Simulation summary

cesium sodium telluride CsNaTe (space group P4/nmm) by DFT (r2SCAN) -> cell volume 244.0 Å³, number of atoms in the cell 6
Co-Pt-Ni-Al compound Co<sub>2</sub>PtNi<sub>2</sub>Al<sub>5</sub> (space group P4mm) by DFT (r2SCAN) -> volume of the conventional unit cell 121.4 Å³, number of formula units Z 1
InSn4S5 (space group I4/m) by DFT (r2SCAN) -> conventional cell volume 483.6 Å³, number of formula units Z 2
cesium neodymium nickel germanide CsNdNi<sub>4</sub>Ge<sub>4</sub> (space group P4/mmm) by DFT (r2SCAN) -> unit-cell volume 203.2 Å³, number of atoms in the cell 10, volume per atom 20.32 Å³
CoCu4 (space group C2/m) by DFT (PBEsol) -> conventional cell volume (Z = 2) 111.4 Å³
Nb (space group Cccm) by EAM (force field) -> conventional cell volume (12 atoms) 221.7 Å³, volume per atom 18.47 Å³
Ra2ScRh3 (space group Immm) by DFT (r2SCAN) -> unit-cell volume 335.9 Å³, number of formula units Z 2, volume per atom 27.99 Å³
Ta-Nb-Ru compound TaNbRu<sub>2</sub> (space group Pmmm) by MACE-MPA-0 (machine-learned potential) -> unit cell volume 64.11 Å³, number of formula units Z 1
vanadium iron bismuth arsenide V<sub>4</sub>Fe<sub>4</sub>Bi<sub>3</sub>As (space group P-43m) by DFT (r2SCAN) -> volume of the unit cell 193.9 Å³, number of formula units Z 1
P2Se5 (space group P21/c) by PBE+D3 -> unit cell volume 696.6 Å³, number of atoms in the cell 28
magnesium oxide MgO (space group R3m) by SevenNet-l3i5 (machine-learned potential) -> unit cell volume (hexagonal axes) 295.0 Å³, number of formula units Z 12, volume per atom 12.29 Å³
N<sub>3</sub>Si<sub>2</sub>Y (space group P6<sub>3</sub>22) by DFT (r2SCAN) -> unit cell volume (12 atoms) 152.3 Å³